Calculated properties

According to LDA, Ga2SbAs [Ima2] (remark: doubtful: it includes the strain energy of another functional's geometry) has a relative energy vs. Cmmm ordering of 14.25 meV atom⁻¹.